## PbTi2SnO6 [Amm2]
hybrid DFT (HSE06) results
remark: doubtful
CBM effective mass: 1.27 m₀

## LaAgSbO [P4/nmm]
DFT (r2SCAN) results
imaginary part of the interband dielectric function at 0.5 eV: 9.6
imaginary part of the interband dielectric function at 0.75 eV: 11
imaginary part of the interband dielectric function at 1 eV: 8.7
imaginary part of the interband dielectric function at 1.25 eV: 8.6
imaginary part of the interband dielectric function at 1.5 eV: 4.9
imaginary part of the interband dielectric function at 2 eV: 0.50